DFT results

According to r2SCAN, NiAuSb₂ [P3̄m1] has an electrons per atom (filled shells, Ni 3d) of 8.9, a band centre from the Fermi level (filled shells, Ni 3d) of -2.10 eV, an electrons per atom (filled shells, Au 5d) of 9.7, a band centre from the Fermi level (filled shells, Au 5d) of -4.99 eV, an electrons per atom (filled shells, Sb 5s) of 1.8 and a band centre from the Fermi level (filled shells, Sb 5s) of -9.56 eV.

According to r2SCAN, SrEu(CN₂)Br₂ [Cm] has an electrons per atom (filled shells, Eu 5d) of 0.9, a band centre from the valence band top (filled shells, Eu 5d) of -5.66 eV, an electrons per atom (filled shells, Eu 4f) of 7.0, a band centre from the valence band top (filled shells, Eu 4f) of -0.11 eV, an electrons per atom (filled shells, C 2p) of 1.9 and a band centre from the valence band top (filled shells, C 2p) of -7.50 eV.

At the r2SCAN+rVV10 level, C₁₇H₁₁CoN₃O₄ [Pc] shows an electrons per atom (filled shells, Co 3d) of 7.2, a band centre from the valence band top (filled shells, Co 3d) of -1.85 eV, an electrons per atom (filled shells, C 2p) of 2.5, a band centre from the valence band top (filled shells, C 2p) of -5.81 eV, an electrons per atom (filled shells, O 2p) of 4.7 and a band centre from the valence band top (filled shells, O 2p) of -4.08 eV.

According to r2SCAN, CaYSi₄ [Immm] has an electrons per atom (filled shells, Y 4d) of 2.3, a band centre from the Fermi level (filled shells, Y 4d) of -2.72 eV, an electrons per atom (filled shells, Si 3p) of 3.1 and a band centre from the Fermi level (filled shells, Si 3p) of -4.17 eV.

According to r2SCAN, BaMg₂ [Fd3̄m] has an electrons per atom (filled shells, Ba 5p) of 6.0 and a band centre from the Fermi level (filled shells, Ba 5p) of -14.15 eV.

According to r2SCAN, Y₃SeO₇ [C222₁] has an electrons per atom (filled shells, Y 4d) of 1.1, a band centre from the Fermi level (filled shells, Y 4d) of -3.90 eV, an electrons per atom (filled shells, Se 4p) of 1.7, a band centre from the Fermi level (filled shells, Se 4p) of -7.31 eV, an electrons per atom (filled shells, O 2p) of 4.8 and a band centre from the Fermi level (filled shells, O 2p) of -3.60 eV.

According to r2SCAN, Mn₂Cu₃Ge [P6₃/mmc] has an electrons per atom (filled shells, Ge 4p) of 3.7 and a band centre from the Fermi level (filled shells, Ge 4p) of -4.14 eV.

According to r2SCAN+rVV10, TlCeCdTe₃ [Cmcm] has an electrons per atom (filled shells, Tl 6s) of 2.0, a band centre from the valence band top (filled shells, Tl 6s) of -5.23 eV, an electrons per atom (filled shells, Tl 6p) of 1.0, an electrons per atom (filled shells, Ce 5d) of 1.9, an electrons per atom (filled shells, Ce 4f) of 1.3 and a band centre from the valence band top (filled shells, Ce 4f) of -0.13 eV.

At the r2SCAN level, NiFeTe3 [P-6c2] shows an electrons per atom (filled shells, Te 5p) of 4.3 and a band centre from the Fermi level (filled shells, Te 5p) of -3.56 eV.

According to r2SCAN, barium cuprate [Cmcm] has an electrons per atom (filled shells, Ba 5p) of 5.9, a band centre from the valence band top (filled shells, Ba 5p) of -11.84 eV, an electrons per atom (filled shells, Cu 3d) of 9.3, a band centre from the valence band top (filled shells, Cu 3d) of -2.85 eV, an electrons per atom (filled shells, O 2p) of 5.2 and a band centre from the valence band top (filled shells, O 2p) of -2.98 eV.

According to r2SCAN, YBi(BO₃)₂ [R3̄] has an electrons per atom (filled shells, B 2p) of 1.0, a band centre from the valence band top (filled shells, B 2p) of -4.77 eV, an electrons per atom (filled shells, O 2p) of 4.9 and a band centre from the valence band top (filled shells, O 2p) of -3.18 eV.

At the r2SCAN level, Sc₄RhGa₁₂ [Im3̄m] shows an electrons per atom (filled shells, Sc 3d) of 2.0, a band centre from the Fermi level (filled shells, Sc 3d) of -2.12 eV, an electrons per atom (filled shells, Rh 4d) of 8.4, a band centre from the Fermi level (filled shells, Rh 4d) of -2.98 eV, an electrons per atom (filled shells, Ga 4s) of 1.1 and a band centre from the Fermi level (filled shells, Ga 4s) of -6.51 eV.

At the r2SCAN level, cubic K₂Sn₂O₃ shows an electrons per atom (filled shells, O 2p) of 5.1 and a band centre from the valence band top (filled shells, O 2p) of -3.68 eV.

At the r2SCAN+rVV10 level, Y₈SiBi₃Te₄ [R3̄m] shows an electrons per atom (filled shells, Y 4d) of 2.1, an electrons per atom (filled shells, Si 3p) of 3.3, a band centre from the Fermi level (filled shells, Si 3p) of -2.10 eV, an electrons per atom (filled shells, Bi 6s) of 1.6, a band centre from the Fermi level (filled shells, Bi 6s) of -11.46 eV and an electrons per atom (filled shells, Bi 6p) of 3.9.

At the r2SCAN level, Cr5Rh6Sb [C2/m] shows an electrons per atom (filled shells, Cr 3d) of 4.9, a band centre from the Fermi level (filled shells, Cr 3d) of -1.98 eV, an electrons per atom (filled shells, Rh 4d) of 8.3, a band centre from the Fermi level (filled shells, Rh 4d) of -2.80 eV, an electrons per atom (filled shells, Sb 5s) of 1.5 and a band centre from the Fermi level (filled shells, Sb 5s) of -10.68 eV.

According to r2SCAN+U, Mn₃Fe₂Ti(PO₄)₆ [P1] has an electrons per atom (filled shells, Mn 3d) of 4.8, a band centre from the valence band top (filled shells, Mn 3d) of -4.45 eV, an electrons per atom (filled shells, Fe 3d) of 6.1, a band centre from the valence band top (filled shells, Fe 3d) of -3.25 eV, an electrons per atom (filled shells, Ti 3d) of 1.9 and a band centre from the valence band top (filled shells, Ti 3d) of -5.18 eV.

According to r2SCAN, Ba₂Sr₆IrPd [Fm3̄m] has an electrons per atom (filled shells, Ba 5p) of 6.0, a band centre from the Fermi level (filled shells, Ba 5p) of -15.00 eV, an electrons per atom (filled shells, Ir 5d) of 8.9, a band centre from the Fermi level (filled shells, Ir 5d) of -1.64 eV, an electrons per atom (filled shells, Pd 4d) of 9.8 and a band centre from the Fermi level (filled shells, Pd 4d) of -2.63 eV.

According to r2SCAN, Au₂Al [Cmc2₁] has an electrons per atom (filled shells, Au 5d) of 9.6, a band centre from the Fermi level (filled shells, Au 5d) of -5.48 eV, an electrons per atom (filled shells, Al 3p) of 2.5 and a band centre from the Fermi level (filled shells, Al 3p) of -4.64 eV.

According to r2SCAN, Y₂Ru₂Zn₂C [C2/m] has an electrons per atom (filled shells, Y 4d) of 2.2, a band centre from the Fermi level (filled shells, Y 4d) of -2.34 eV, an electrons per atom (filled shells, Ru 4d) of 7.4, a band centre from the Fermi level (filled shells, Ru 4d) of -2.75 eV, an electrons per atom (filled shells, Zn 3d) of 9.9 and a band centre from the Fermi level (filled shells, Zn 3d) of -7.28 eV.

According to r2SCAN, Ti₃WGa₂ [P4/mmm] has an electrons per atom (filled shells, Ga 4p) of 2.5 and a band centre from the Fermi level (filled shells, Ga 4p) of -2.91 eV.

According to r2SCAN, Sr₃Au₂Zn₄ [C2/m] has an electrons per atom (filled shells, Au 5d) of 9.8, a band centre from the Fermi level (filled shells, Au 5d) of -4.74 eV, an electrons per atom (filled shells, Zn 3d) of 10 and a band centre from the Fermi level (filled shells, Zn 3d) of -7.48 eV.

At the r2SCAN level, Cu₂TiSb [P4/mmm] shows an electrons per atom (filled shells, Cu 3d) of 9.7, a band centre from the Fermi level (filled shells, Cu 3d) of -3.31 eV, an electrons per atom (filled shells, Ti 3d) of 3.2, a band centre from the Fermi level (filled shells, Ti 3d) of -2.02 eV, an electrons per atom (filled shells, Sb 5s) of 1.6 and a band centre from the Fermi level (filled shells, Sb 5s) of -10.70 eV.

At the r2SCAN+U level, NiPdAu2O4 [C2/m] shows an electrons per atom (filled shells, O 2p) of 5.0 and a band centre from the Fermi level (filled shells, O 2p) of -4.98 eV.

At the r2SCAN+rVV10 level, NaCrP₂Se₆ [C2] shows an electrons per atom (filled shells, Cr 3d) of 4.7, a band centre from the valence band top (filled shells, Cr 3d) of -1.92 eV, an electrons per atom (filled shells, P 3p) of 3.0, an electrons per atom (filled shells, Se 4p) of 4.5 and a band centre from the valence band top (filled shells, Se 4p) of -2.45 eV.

According to r2SCAN+U, Ni₅ZrO₄(BO₃)₂ [Pmc2₁] has an electrons per atom (filled shells, Ni 3d) of 8.2, a band centre from the valence band top (filled shells, Ni 3d) of -3.55 eV, an electrons per atom (filled shells, Zr 4d) of 1.8, a band centre from the valence band top (filled shells, Zr 4d) of -6.02 eV, an electrons per atom (filled shells, B 2p) of 1.0 and a band centre from the valence band top (filled shells, B 2p) of -6.53 eV.

At the r2SCAN level, Zr₄Ti₂Sn₃C₃ [C2/c] shows an electrons per atom (filled shells, Sn 5p) of 2.8, a band centre from the Fermi level (filled shells, Sn 5p) of -3.19 eV, an electrons per atom (filled shells, C 2p) of 3.3 and a band centre from the Fermi level (filled shells, C 2p) of -3.56 eV.

According to r2SCAN, Ac3Os2O10 [C2/m] has an electrons per atom (filled shells, O 2p) of 4.7 and a band centre from the Fermi level (filled shells, O 2p) of -3.56 eV.

At the r2SCAN level, CaMg₂(PO₄)₂ [P3̄] shows an electrons per atom (filled shells, P 3p) of 1.0, a band centre from the valence band top (filled shells, P 3p) of -4.78 eV, an electrons per atom (filled shells, O 2p) of 5.2 and a band centre from the valence band top (filled shells, O 2p) of -2.48 eV.

According to r2SCAN, zircon-type ScAsO4 [I41/amd] has an electrons per atom (filled shells, Sc 3d) of 1.1, a band centre from the valence band top (filled shells, Sc 3d) of -2.71 eV, an electrons per atom (filled shells, As 4s) of 0.5, a band centre from the valence band top (filled shells, As 4s) of -8.13 eV, an electrons per atom (filled shells, As 4p) of 1.2 and a band centre from the valence band top (filled shells, As 4p) of -4.57 eV.

At the r2SCAN level, TiMnCo₂Rh₂Al₂ [P4̄m2] shows an electrons per atom (filled shells, Rh 4d) of 8.4, a band centre from the Fermi level (filled shells, Rh 4d) of -3.31 eV, an electrons per atom (filled shells, Al 3p) of 2.5 and a band centre from the Fermi level (filled shells, Al 3p) of -3.61 eV.

According to r2SCAN, Zn3B7O13Cl [F-43c] has an electrons per atom (filled shells, Cl 3p) of 5.7 and a band centre from the valence band top (filled shells, Cl 3p) of -0.58 eV.

At the r2SCAN+U level, Hg-1223 [P4/mmm] shows an electrons per atom (filled shells, Ba 5p) of 5.9, a band centre from the valence band top (filled shells, Ba 5p) of -11.80 eV, an electrons per atom (filled shells, Cu 3d) of 9.2, a band centre from the valence band top (filled shells, Cu 3d) of -4.09 eV, an electrons per atom (filled shells, Hg 5d) of 9.6 and a band centre from the valence band top (filled shells, Hg 5d) of -7.93 eV.